Computed values

We ran hybrid DFT (HSE06) on the Al_Hf-Sc_Hf associate in ordered Hf0.5Zr0.5O2 [Pc, monoclinic] (an ordered alloy) (remark: the host may rearrange around Al_Hf–Sc_Hf(+1); shallow levels aren't counted) and found that its highest thermodynamically stable charge state is 1 e. We ran hybrid DFT (HSE06) on the Al_C-Be_C associate in C [Fd-3m, cubic] (remark: shallow levels aren't counted) and found that its highest thermodynamically stable charge state is 1 e and its lowest stable charge state is -1 e. We ran hybrid DFT (HSE06) on the S_O-V_O associate in ZnO (remark: shallow levels aren't counted) and found that its highest thermodynamically stable charge state is 2 e and its lowest stable charge state is 0 e. When the N_O-V_O associate in monoclinic Ga2O3 is calculated with hybrid DFT (HSE06) (remark: shallow levels aren't counted), the highest thermodynamically stable charge state is 3 e and the lowest stable charge state is -1 e. When the Ga_Al-V_O associate in theta-Al2O3 is calculated with hybrid DFT (HSE06) (remark: Ga_Al–v_O(+2) has rearranged away from the named sites; shallow levels aren't counted), the highest thermodynamically stable charge state is 2 e. We ran hybrid DFT (HSE06) on the B_Mg-Ga_Mg associate in MgO (remark: shallow levels aren't counted) and found that its highest thermodynamically stable charge state is 2 e. We ran hybrid DFT (HSE06) on the Cl_O-V_O associate in Cu2O [Pn-3m, cubic] (remark: shallow levels aren't counted) and found that its highest thermodynamically stable charge state is 1 e and its lowest stable charge state is -1 e. When the Li_Al-H_i associate in AlN is calculated with hybrid DFT (HSE06) (remark: shallow levels aren't counted), the highest thermodynamically stable charge state is 1 e and the lowest stable charge state is -3 e.